Ru1 Si1 Zr1 (space group #62) / PET-OMAD-S (machine-learned potential) / softest optical mode frequency at q = 0 (negative if unstable): 112.8 cm-1 / orientation-averaged linear thermal expansion coefficient α_L(300 K): 6.337 ppm/K / Grüneisen constant γ at 300 K: 1.410 / constant-pressure heat capacity at 300 K: 67.98 J/(mol K) / absolute entropy at 298.15 K: 83.37 J/(mol K)
Se2 Zr1 (space group #12) / GGA-PBEsol / softest optical mode frequency at q = 0 (negative if unstable): 54.34 cm-1 / orientation-averaged linear thermal expansion coefficient α_L(300 K): 12.41 ppm/K / Grüneisen constant γ at 300 K: 0.946 / constant-pressure heat capacity at 300 K: 72.33 J/(mol K) / absolute entropy at 298.15 K: 114.93 J/(mol K)